Simulation summary

Q: What does SOGGA give for ZrAgAl (P-6m2)?
A: The unit cell volume is 54.16 Å³ and the number of atoms in the cell is 3.